DFT results

r²SCAN+U gives Nd₃Ti₄O₁₂ (Pnma, #62) a ΔE_f of -3.6 eV/atom.

r2SCAN meta-GGA predicts that Ba2Au4In3Ga (P-4m2) has a D_calc of 9.58 g cm⁻³.

r2SCAN meta-GGA predicts that Sr₂ZnO₃ (Immm, #71) (remark: has imaginary modes; without LO-TO splitting) has a highest phonon wavenumber at q = 0 (without LO–TO splitting) of 532 cm-1.

r²SCAN+rVV10 predicts that NiCo₃Te₈ (C2/m, #12) has a first-neighbor distance r(Co–Te) of 2.53 Å and a first-neighbor distance r(Ni–Te) of 2.56 Å.

r2SCAN meta-GGA predicts that Fe₂NiIr (Cmmm, #65) has a density of states at the Fermi energy of 0.63 per eV per atom.

r²SCAN+D3(BJ) gives a two-dimensional crystal of Ta₂WMo₂S₁₀ (Cm, #8) (1L) a cleaving energy of 0.5 J/m².

r²SCAN+rVV10 with HSE06 band edges predicts that Fm3̄m PbTe(110)/P4̄m2 CdZnTe₂(100) [zincblende (110)], lattice match 3 has a valence band discontinuity ΔE_v (positive if higher in PbTe) of 0.193 eV and a conduction band discontinuity ΔE_c (positive if higher in PbTe) of -0.951 eV.

HSE06 hybrid DFT gives Au (Fm-3m) (-3% biaxial strain in the (111) plane) (remark: doubtful) a strain energy per atom of 20.13 meV atom⁻¹.

r2SCAN meta-GGA predicts that Gd₄Al₄O₁₁ (Pm, #6) has a net magnetic moment μ of 0.0 Bohr magnetons per atom.

r2SCAN meta-GGA predicts that MgAg2Zn2 (P4/mbm) has a L* value of 89, an a* value of -1, a CIE b* of -2 and a chroma in the CIE L*a*b* colour space of 2.

DFT-LDA gives Zr₂Ga₃ (Cmcm, #63) a mean density of states in a window of roughly ±0.2 eV centred on E_F of 0.459 states/eV per atom.

r2SCAN meta-GGA gives Ba₂HfIrO₆ (Fm3̄m, #225) a magnetic transition temperature from mean-field theory (MFT) of 334 K, a Curie–Weiss θ of 334 K and a magnon band width of 241 meV.

r2SCAN meta-GGA gives La₃Rh₂Ge₇ (Cmmm, #65) a per-atom electron population of the occupied Ge(4s) states of 1.4, a normalized first moment of the occupied Ge 4s projected density of states about E_F of -8.43 eV, a per-atom electron population of the occupied Ge(4p) states of 2.6 and a normalized first moment of the occupied Ge 4p projected density of states about E_F of -2.84 eV.

r2SCAN meta-GGA gives LaSnSi (Cmcm, #63) a C11 of 118 GPa, a C12 of 54.4 GPa, a C13 of 44.4 GPa, a C22 of 86.2 GPa, a C23 of 36.1 GPa and a C33 of 124 GPa.

r2SCAN meta-GGA gives RbScO2 (R-3m) (at 600 K) an intragrain lattice thermal conductivity along a for a grain size of 100 nm of 3.9 W/mK, a lattice thermal conductivity along the b axis within a single 100 nm grain of 3.9 W/mK and an intragrain lattice thermal conductivity along c for a grain size of 100 nm of 2.0 W/mK.

r²SCAN with HSE06 band edges predicts that Ba on CdSe(0001) (remark: this method failed a lab check: a barrier's change between two contacts on one III–V crystal; this method failed a lab check: a barrier's change between two nitrides or other such compounds on Si or Ge) has a φ_Bn of -0.444 eV and a φ_Bp of 1.86 eV.

HSE06 hybrid DFT gives mu-Nb₆Fe₇ a mean atomic volume of 15 Å³/atom.

r2SCAN meta-GGA predicts that Fe₇Al (203̄) (C2/m, #12) has a work function of 3.8 eV.

the Boltzmann equation for a metal (r²SCAN, scaled by Ziman's formula, with PBEsol's spin-orbit correction) gives BaPt₂SnBi (P2₁/m, #11) a phonon-limited resistivity at 77 K from the Ziman formula (r2SCAN, including any spin-orbit correction) of 15.08 μΩ·cm.

r²SCAN+rVV10 predicts that CaTiSb₂ (R3̄m, #166) has a shear modulus of 32.4 GPa, a Young's modulus E of 82.6 GPa, a Poisson's ratio (μ) of 0.28, a D_calc of 5.30 g cm⁻³, a bulk modulus (K) of 61.3 GPa and a Ranganathan–Ostoja-Starzewski anisotropy index of 2.0.

HSE06 hybrid DFT predicts that LaSnOS₂ (P4/nmm, #129) has a computed fundamental gap including spin–orbit effects of 0.00 eV.

r2SCAN meta-GGA gives BaEuAl₄O₈ (P3̄1m, #162) a volume magnetization μ_0M of 0.43 T.

r2SCAN meta-GGA gives HfCo4As2 (P42/mnm) (remark: doubtful; without LO-TO splitting) a highest phonon wavenumber at q = 0 (without LO–TO splitting) of 321 cm-1.

r²SCAN+rVV10 predicts that C₁₂H₁₄Br₂N₂O₄Zn (P1̄, #2) has a ΔE_f of -0.2 eV/atom.

r²SCAN+U+rVV10 gives FeW₂Cl₁₀ (C2/c, #15) a V_zz at the Fe nucleus of 17.7 ×10²¹ V/m² and a Fe quadrupolar asymmetry parameter η_Q of 0.19.

DFT (PBEsol) predicts that Ti3Cr2Si2C7 (R3m) (on the lattice of Ti3Mo2Si2C7) has a computed E_gap of 0.0 eV.

r²SCAN+rVV10 predicts that Cs₂SnTe₂Se (C2/m, #12) has a shear modulus of 5.3 GPa, a Young's modulus E of 13.7 GPa, a Poisson's ratio (μ) of 0.30, a D_calc of 4.50 g cm⁻³, a bulk modulus (K) of 10.5 GPa and a Ranganathan–Ostoja-Starzewski anisotropy index of 5.0.

r²SCAN+U gives CsVMo₂O₈ (P3̄m1, #164) a per-atom electron population of the occupied O(2p) states of 4.8 and a band center ε_2p − E_VBM of occupied O states of -3.87 eV.

PET-OMAD-S (machine-learned potential) predicts that In₂Al₄P₃Bi₃ (P3m1, #156) (remark: without LO-TO splitting) has a highest phonon wavenumber at q = 0 (without LO–TO splitting) of 413 cm-1.

r2SCAN meta-GGA gives HfAu3Al (Pm-3m) a ħω_p (intraband, unscreened) of 4.60 eV, a lowest plasmon excitation energy of 12.49 eV, a −ε_1/ε_2 at 633 nm of 0.76, a solar absorptivity of the opaque material of 35 %, a light transmittance τ_v of a 10 nm layer of 40 % and an average interband contribution to Im(ε) in the 800–2500 nm range of 44.

r2SCAN meta-GGA gives Ba₃Si₆O₉N₄ (P3, #143) a conduction-band effective mass of 0.46 mₑ.

PET-OMAD-S (machine-learned potential) predicts that Ta₅TiSi₈ (Amm2, #38) has a Hill shear modulus of 87.53 GPa, an E_Hill of 223.8 GPa, a Hill-averaged Poisson ratio of 0.278, a polycrystalline P-wave velocity of 5.518 km/s, a transverse elastic wave velocity in the polycrystal of 3.059 km/s and an elastic Debye temperature θ_D of 412.0 K.